DFT results

Ta$_3$VCrN$_5$ (R3m, no. 160) / PET-OMat-S (machine-learned potential) / unit cell volume (hexagonal axes, Z = 3): 301.3 Å³